{"formula": "MgGeO3", "sg": "C2/m", "xc": "r2SCAN meta-GGA", "volume of the conventional unit cell (Z = 4) [Å³]": 216.8}